Calculated properties

According to r2SCAN+rVV10, Bi2MnSr [I-4m2] has a magnetic moment of 0.0 μB per atom. At the DFT-r2SCAN level, NiTi3 [Pm-3n] shows a magnetic moment of 0.0 μB per atom. According to revPBE+D3, Ru4PrP12 [Im-3] (remark: 4f moments left out) has a magnetic moment of 0.0 μB per atom. At the r2SCAN+rVV10 level, Zn3Cd12PbSe16 [I-43m] shows a magnetic moment of 0.0 μB per atom. At the r2SCAN+rVV10 level, Zn3Sb2P4 [Pna21] shows a magnetic moment of 0.0 μB per atom. According to DFT-PBEsol, MnLiN [Pmn21] (on the lattice of LiFeN) has a magnetic moment of 0.3 μB per atom. At the r2SCAN+rVV10 level, In3Li2NaSe3S3 [P31m] shows a magnetic moment of 0.0 μB per atom. According to DFT-PBEsol, Cu3Ni [Pm-3m] (on the lattice of PtCu3) has a magnetic moment of 0.0 μB per atom. At the DFT-r2SCAN level, ScDySb [P4/nmm] (remark: 4f moments left out; the magnetic order is undecided) shows a magnetic moment of 0.1 μB per atom. According to r2SCAN+rVV10, Co2RuLa [C2/m] has a magnetic moment of 0.8 μB per atom. At the optPBE-vdW level, a Fe2LaSi(11-20) slab [R-3m] (4.0 Å film) shows a magnetic moment of 0.9 μB per atom. According to DFT-PBEsol, Al4NiCo2Ru [P4/mmm] (+2.4% biaxial strain in the (100) plane) has a magnetic moment of 0.0 μB per atom. At the r2SCAN+rVV10 level, SiSO4 [C2] shows a magnetic moment of 0.0 μB per atom. According to DFT-r2SCAN, Au3Pd12Ta [P4/mmm] has a magnetic moment of 0.1 μB per atom. According to DFT-r2SCAN, Ga9Co4Y11 [Cmmm] has a magnetic moment of 0.0 μB per atom. At the DFT-r2SCAN level, Zr5Co4Pt [P4/mmm] shows a magnetic moment of 0.0 μB per atom.